Formula & Space group & System & Functional & Remark & Result \\
\hline
monoclinic BaAs$_{2}$ & Pc, no. 7 & - & r2SCAN and r2SCAN+rVV10 & - & highest LO frequency of the IR-active modes 246 cm^-1 \\
ThCr2Si2-type CeNi$_{2}$As$_{2}$ & - & - & r²SCAN & - & density of electronic states at ε$_{F}$ 0.39 per eV per atom \\
monoclinic Mo$_{6}$FeNi$_{3}$N$_{2}$ & P2$_{1}$, no. 4 & - & r²SCAN & - & maximum magnetic moment on an individual atom 2.81 Bohr magnetons; magnetization 0.21 T; unsigned degree of spin polarisation at E$_{F}$ 8 %; energetic preference for ferromagnetism over the lowest-lying alternative ordering 4 meV per magnetic atom \\
SnHg3S4 & P-43m & - & evGW0@PBEsol & - & calculated energy band gap 0.9 eV \\
GaAl2 & Pnma & - & r²SCAN & - & interband ε$_{2}$ at 3 eV 5.8; interband ε$_{2}$ at 5 eV 1.1 \\
In2Ga2AlP5 & I-4m2 & - & PBEsol & - & bulk modulus B 77 GPa \\
barite-type barium manganate(VI) & - & - & r2SCAN+rVV10 & - & net spin moment 0.2 Bohr magnetons per atom \\
ThBr3Cl & C2/m & - & r2SCAN+rVV10 & - & in-plane electron mass 9.9 m_0; electron density-of-states effective mass 4.0 m_0; effective density of states in the conduction band at room temperature 2e+20 cm⁻³; spacing of the two lowest CBs 0.09 eV; hole eff. mass 1.5 m_0; in-plane effective mass of holes 1.1 m_0 \\
orthorhombic Mn$_{2}$CoPo$_{3}$ & Cmc2$_{1}$, no. 36 & - & r²SCAN & - & maximum magnetic moment on an individual atom 4.39 Bohr magnetons; magnetization 0.00 T; unsigned degree of spin polarisation at E$_{F}$ 0.00 % \\
tetragonal Sr$_{4}$IrAu & P4/mmm, no. 123 & - & r²SCAN & - & calculated energy band gap 0.0 eV \\
hexagonal Al$_{4}$SiC$_{4}$ & - & - & a calculation of effective masses (r2SCAN on HSE06's structure, without spin-orbit coupling) & - & conduction-band density of states effective mass 0.77 m_0; valence-band DOS effective mass 5.26 m_0; average hole effective mass 2.43 m_0; smallest vertical gap to the next band up among states near the conduction band edge 0.09 eV; m*$_{e}$ along the lightest axis 0.30 m_0; electron effective mass in the heaviest direction 0.50 m_0 \\
cubic Fr$_{2}$AgMoCl$_{6}$ & Fm$\bar{3}$m, no. 225 & - & r2SCAN+U+rVV10 & - & electron effective mass 0.53 m_0 \\
Mg30AlVO32 & P4/mmm & - & r2SCAN+U & - & ratio of bulk modulus to shear modulus 1.29; v$_{l}$ 9.57 km s⁻¹; shear sound velocity 5.90 km s⁻¹; Debye-averaged speed of sound 6.51 km s⁻¹; Debye temperature T$_{D}$ 920 K; lower limit of lattice thermal conductivity 2.7 W/mK \\
orthorhombic Sr$_{2}$BN$_{2}$F & Pnma, no. 62 & - & r²SCAN & - & Frohlich parameter (hole) 3.9; dimensionless Fröhlich coupling strength for conduction electrons 2.2 \\
gallium(III) antimonide & - & nearest-neighbor V$_{Sb}$–Si$_{Sb}$ pair & HSE06 & Si_Sb–v_Sb can rearrange into a lower defect & total magnetization for charge state q = +2 0 Bohr magnetons; total magnetization for charge state q = 0 0 Bohr magnetons \\
monoclinic sodium nickel dioxide & - & - & PBE+U & - & second-order elastic constant C$_{33}$ 177 GPa; second-order elastic constant C$_{44}$ 56.9 GPa; second-order elastic constant C$_{66}$ 73.4 GPa \\